Calculated properties

* VCu5 [P2/m]: GGA-PBEsol volume of the conventional unit cell 71.29 Å³, number of atoms in the cell 6
* AsGe38I8Sb7 [R3, No. 146]: HSEsol volume of the conventional unit cell (hexagonal axes, 162 atoms) 3775 Å³
* ScMn2Pd9 [P4/mmm]: r²SCAN volume of the conventional unit cell 181.9 Å³, number of formula units Z 1, volume per atom 15.16 Å³
* CO2 [P6222]: MACE-MPA-0+D3(BJ) (machine-learned potential) volume of the conventional unit cell (Z = 3) 76.96 Å³